DFT results

We ran rev-vdW-DF2 on Zn2AuCs2 (space group P3m1) and found that its total spin moment per formula unit is 0.00 μB.